Calculated properties

MgZnS2 in P-4m2 | a thermal average over PBEsol's bands (fitted to HSE06's) | m*$_{cond}$ (electrons, HSE06 bands): 0.247 m0